NaBa7Ta16O48 (space group P-31m) was studied in r2SCANh, where its total spin moment equals 0.00 μB per formula unit.
Within PBEsol, BaCoOSe (space group No. 63) (remark: another spin order may be lower) is found to have a total spin moment of 2.94 μB per formula unit.
Within r2SCAN, KY2CuS4 (space group No. 63) is found to have a total spin moment of 0.00 μB per formula unit.
KTh2N3 (space group P-3m1) was studied in r2SCAN+rVV10, where its total spin moment equals 0.00 μB per formula unit.
Within r2SCAN+rVV10, BaPt (space group Cmcm) is found to have a total spin moment of 0.00 μB per formula unit.
Within rSCAN, CsOsBr6 (space group No. 166) (remark: another spin order may be lower) is found to have a total spin moment of 3.00 μB per formula unit.
MgZn2Te3 (space group No. 9) was studied in HSE06, where its total spin moment equals 0.00 μB per formula unit.
CoAl3 (space group No. 166) was studied in AM05, where its total spin moment equals 0.37 μB per formula unit.
CsErS2 (space group No. 166) was studied in r2SCAN+rVV10 (remark: 4f moments left out), where its total spin moment equals 0.00 μB per formula unit.
Within r2SCAN, VTc2Ga (space group No. 225) is found to have a total spin moment of 0.00 μB per formula unit.
BaSr2As (space group No. 166) was studied in r2SCAN+rVV10, where its total spin moment equals 0.99 μB per formula unit.
Within r2SCAN, Si3B2N6 (space group I-43m) is found to have a total spin moment of 0.00 μB per formula unit.